First-principles data

compound & space group & functional & polycrystalline shear modulus G [GPa] & E$_{iso}$ [GPa] & ν (polycrystalline) & C$_{11}$ [GPa] & C$_{12}$ [GPa] & C$_{13}$ [GPa] & measured \\
\hline
B$_{6}$Nd & Pm$\bar{3}$m & BEEF-vdW & 108 & 269 & 0.245 & 461 & 32.5 & 32.5 & C11 = 469 GPa (single crystal, 200 K, ultrasonic), C12 = 73 GPa (single crystal, 200 K, ultrasonic) \\
Bi4Si3O12 & I-43d & r2SCAN+D4 & 57.4 & 135 & 0.179 & 152 & 29.0 & 29.0 & - \\